Calculated properties

## CsKNa₂Te₂ (space group #99)
r²SCAN+rVV10 results
fraction of the positive contribution to thermal expansion canceled by modes with negative Grüneisen parameters at 300 K (r2SCAN): 0.0 %
adiabatic temperature rise per unit pressure at 300 K from dispersion-corrected r2SCAN: 23.6 K/GPa